{"compound": "ThCr2Si2-type Co2LaSi2", "method": "PBEsol", "volume of the conventional unit cell [Å³]": 155.7, "number of formula units Z": 2}
{"compound": "NbV2Mo intermetallic", "space_group": "P4/mmm, #123", "method": "r2SCAN", "volume of the conventional unit cell [Å³]": 60.12, "number of formula units Z": 1}
{"compound": "CaPtGe", "space_group": "Pnma", "method": "r2SCAN", "volume of the conventional unit cell (Z = 4) [Å³]": 235.3, "volume per atom [Å³]": 19.61}
{"compound": "Hf4PdAl intermetallic", "space_group": "I422, #97", "method": "PBEsol", "volume of the conventional unit cell (12 atoms) [Å³]": 231.7, "volume per atom [Å³]": 19.31}
{"compound": "KSbP2S6", "space_group": "P21, #4", "method": "r2SCAN", "volume of the conventional unit cell [Å³]": 513.0, "number of formula units Z": 2, "volume per atom [Å³]": 25.65}
{"compound": "TaCr intermetallic", "space_group": "Pm-3m, #221", "method": "LDA", "volume of the conventional unit cell [Å³]": 27.98, "number of formula units Z": 1}
{"compound": "LaAuZn2Ge (lanthanum gold zinc germanide)", "space_group": "I4mm, #107", "method": "r2SCAN", "volume of the conventional unit cell (10 atoms) [Å³]": 201.7, "volume per atom [Å³]": 20.17}
{"compound": "NaRe2O6 (sodium rhenium oxide)", "space_group": "P4/mmm, #123", "method": "r2SCAN", "volume of the conventional unit cell (Z = 1) [Å³]": 109.1}
{"compound": "Sr2KSbO", "space_group": "P4/mmm, #123", "method": "HSE06", "volume of the conventional unit cell [Å³]": 135.4, "number of formula units Z": 1}
{"compound": "TaNbN2 (tantalum niobium nitride)", "space_group": "Pmm2, #25", "method": "PET-MAD-S 1.6 (machine-learned potential)", "volume of the conventional unit cell [Å³]": 43.36, "number of formula units Z": 1, "volume per atom [Å³]": 10.84}
{"compound": "Pb3CdS4", "space_group": "Pm-3m", "method": "PET-MAD-S 1.6 (machine-learned potential)", "volume of the conventional unit cell (Z = 1) [Å³]": 202.5}
{"compound": "TaHfCr2C2N2", "space_group": "C2/m, #12", "method": "PBEsol", "volume of the conventional unit cell [Å³]": 316.7, "number of atoms in the cell": 32, "volume per atom [Å³]": 9.897}
{"compound": "Cr2GaC (chromium gallium carbide)", "space_group": "P63/mmc, #194", "method": "r2SCAN+D3", "volume of the conventional unit cell [Å³]": 93.44, "number of atoms in the cell": 8, "volume per atom [Å³]": 11.68}
{"compound": "MgCdHgS3 (magnesium cadmium mercury sulfide)", "space_group": "C222, #21", "method": "PET-OMat-S (machine-learned potential)", "volume of the conventional unit cell [Å³]": 608.0, "number of formula units Z": 4}
{"compound": "WMoPt4 intermetallic", "space_group": "P4/mmm, #123", "method": "r2SCAN", "volume of the conventional unit cell [Å³]": 91.58, "number of formula units Z": 1}
{"compound": "willemite-II Si3N4", "method": "PBE", "volume of the conventional unit cell (Z = 4) [Å³]": 273.2, "volume per atom [Å³]": 9.757}
{"compound": "Ca5Se4Te", "space_group": "I4/m", "method": "PET-OMat-S+D3(BJ) (machine-learned potential)", "volume of the conventional unit cell [Å³]": 531.2, "number of formula units Z": 2}
{"compound": "NbNi2Al intermetallic", "space_group": "P63/mmc, #194", "method": "WC", "volume of the conventional unit cell (Z = 2) [Å³]": 106.6, "volume per atom [Å³]": 13.32}
{"compound": "Sn4RhHg3Ag8Te8Se8", "space_group": "C2, #5", "method": "r2SCAN+rVV10", "volume of the conventional unit cell (Z = 2) [Å³]": 1903}
{"compound": "Ta5W intermetallic", "space_group": "Cmmm, #65", "method": "EAM (force field)", "volume of the conventional unit cell [Å³]": 210.9, "number of atoms in the cell": 12}
{"compound": "TiLaO2S", "space_group": "P4/mmm, #123", "method": "PW91+U", "volume of the conventional unit cell (5 atoms) [Å³]": 78.29}
{"compound": "Zn2PCl", "space_group": "P3m1, #156", "method": "MACE-MPA-0+D3(BJ) (machine-learned potential)", "volume of the conventional unit cell (Z = 1) [Å³]": 89.04}
{"compound": "Ca2NiPtSn4", "space_group": "Amm2", "method": "r2SCAN", "volume of the conventional unit cell (Z = 2) [Å³]": 359.4}
{"compound": "Ag8KRbTe3Se3", "space_group": "Pmm2, #25", "method": "PBEsol", "volume of the conventional unit cell [Å³]": 396.9, "number of formula units Z": 1}